Simulation summary

When I4/mmm WSi2(110) on P63/mmc K3Sb(0001) is calculated with r2SCAN+rVV10 with HSE06 band edges (remark: this method failed a lab check: a barrier's change between two metals on one substrate), the n-type Schottky barrier height is -0.06 eV and the p-type Schottky barrier height is 0.93 eV.
When ScIr2 deposited on 4H-SiC(0001) is calculated with r2SCAN with HSE06 band edges (remark: this method failed its lab check), the n-type Schottky barrier height is 1.46 eV and the p-type Schottky barrier height is 1.68 eV.